{"formula": "orthorhombic Cr2Pd3Pt3", "sg": "Fmmm", "xc": "DFT-r2SCAN", "remark": "not the ground state", "unit cell volume [Å³]": 473.8, "number of atoms in the cell": 32}
{"formula": "AcRuSi", "sg": "P4/nmm", "xc": "DFT-r2SCAN", "unit cell volume [Å³]": 143.0, "number of atoms in the cell": 6}